Simulation summary

Calculations on In4O in I-43m with a learned potential, on a structure that the potential relaxed and DFT didn't yield a volume after relaxation with a machine-learning interatomic potential instead of DFT of 24.35 Å3/atom, an energy of formation ΔEf from a machine-learned interatomic potential at the geometry optimized with that potential rather than DFT of -0.336 eV/atom and a MLP-predicted formation energy with respect to competing phases for a structure relaxed by the MLP only, without DFT of 304 meV atom⁻¹.